Simulation summary

TmZn2 (#74); r²SCAN; reflectance (450 nm): 43 %; reflectance (550 nm): 56 %; reflectance (633 nm): 60 %; reflectance (650 nm): 62 %
Sr2BiInSe5 (#36), (010) slab, outermost layer Se, subsurface Se; r2SCAN+rVV10; filled surface states above valence top: 0.32 eV; tensile surface stress averaged over directions: 0.1 N/m